DFT results

According to DFT (r2SCAN), VNaTeO₆ (space group P3̄1c) has a calculated bandgap energy of 1.88 eV.